Simulation summary

NiSbO2Cl (P21/m) by r2SCAN+U+rVV10 => intralayer electron effective mass 12 mₑ, density-of-states mass of conduction electrons 9.9 mₑ, conduction band effective density of states N$_c$ at room temperature 7.9e+20 cm^-3, ΔE to next CB (same spin) 0.01 eV, hole eff. mass 1.1 mₑ, m$_h$* (∥ layers) 0.75 mₑ
C$_8$H$_{24}$La$_2$O$_{20}$P$_4$ (P$\bar{1}$) by r2SCAN+rVV10 => intralayer electron effective mass 8.6 mₑ, density-of-states mass of conduction electrons 6.1 mₑ, conduction band effective density of states N$_c$ at room temperature 3.7e+20 cm^-3, ΔE to next CB 0.08 eV, hole eff. mass 41 mₑ, m$_h$* (∥ layers) 29 mₑ
InGaSn2S5 (Cmc21) by r2SCAN+rVV10 => intralayer electron effective mass 0.42 mₑ, density-of-states mass of conduction electrons 2.2 mₑ, conduction band effective density of states N$_c$ at room temperature 8.2e+19 cm^-3, ΔE to next CB 0.00 eV, hole eff. mass 0.65 mₑ, m$_h$* (∥ layers) 0.55 mₑ
USbS$_4$ (C2/m) by r2SCAN+rVV10 => intralayer electron effective mass 7.2 mₑ, density-of-states mass of conduction electrons 10 mₑ, conduction band effective density of states N$_c$ at room temperature 8.3e+20 cm^-3, ΔE to next CB (same spin) 0.08 eV, hole eff. mass 0.85 mₑ, m$_h$* (∥ layers) 0.67 mₑ
Au$_3$(AsF$_6$)$_2$F$_6$ (P2$_1$/c) by r2SCAN+rVV10 => intralayer electron effective mass 13 mₑ, density-of-states mass of conduction electrons 15 mₑ, conduction band effective density of states N$_c$ at room temperature 1.5e+21 cm^-3, ΔE to next CB (same spin) 0.57 eV, hole DOS effective mass 20 mₑ, effective density of states for holes at room temperature 2.3e+21 cm^-3
C8H8HoNO9 (P-1) by r2SCAN+rVV10 => intralayer electron effective mass 4.2 mₑ, density-of-states mass of conduction electrons 3.5 mₑ, conduction band effective density of states N$_c$ at room temperature 1.7e+20 cm^-3, ΔE to next CB 0.14 eV, hole eff. mass 17 mₑ, m$_h$* (∥ layers) 46 mₑ
SiSb$_2$ (Pbam) by r2SCAN+rVV10 => intralayer electron effective mass 0.37 mₑ, density-of-states mass of conduction electrons 0.79 mₑ, conduction band effective density of states N$_c$ at room temperature 1.8e+19 cm^-3, ΔE to next CB 0.00 eV, hole eff. mass 0.40 mₑ, m$_h$* (∥ layers) 0.33 mₑ
TlGeBr$_2$Cl (Cm) by r2SCAN+rVV10 => intralayer electron effective mass 0.33 mₑ, density-of-states mass of conduction electrons 0.45 mₑ, conduction band effective density of states N$_c$ at room temperature 7.6e+18 cm^-3, ΔE to next CB 0.07 eV, hole eff. mass 0.14 mₑ, m$_h$* (∥ layers) 0.16 mₑ
C10H15CaNO9P2 (P-1, triclinic) by r2SCAN+rVV10 => intralayer electron effective mass 18 mₑ, density-of-states mass of conduction electrons 5.7 mₑ, conduction band effective density of states N$_c$ at room temperature 3.4e+20 cm^-3, ΔE to next CB 0.29 eV, hole eff. mass 23 mₑ, m$_h$* (∥ layers) 19 mₑ
C$_{30}$H$_{26}$Co$_3$O$_{16}$ (P$\bar{1}$) by r2SCAN+rVV10 => intralayer electron effective mass 16 mₑ, density-of-states mass of conduction electrons 8.2 mₑ, conduction band effective density of states N$_c$ at room temperature 5.9e+20 cm^-3, ΔE to next CB (same spin) 0.11 eV, separation between the spin-up and spin-down conduction band minima 0.01 eV, hole DOS effective mass 12 mₑ
Np$_2$H$_2$BrCl$_3$ (Pm) by r2SCAN+rVV10 => intralayer electron effective mass 7.5 mₑ, density-of-states mass of conduction electrons 13 mₑ, conduction band effective density of states N$_c$ at room temperature 1.2e+21 cm^-3, ΔE to next CB (same spin) 0.00 eV, separation between the spin-up and spin-down conduction band minima 0.01 eV, hole eff. mass 13 mₑ